Simulation summary

Within r²SCAN, intermetallic Mg2RhPt in Fm-3m is found to have a permittivity at 633 nm (ε1) of -11 and a permittivity at 633 nm (ε2) of 18.

intermetallic Y3Pt8Ag in R3m was studied in r²SCAN, where its permittivity at 633 nm (ε1) equals 5.6 and its permittivity at 633 nm (ε2) equals 22.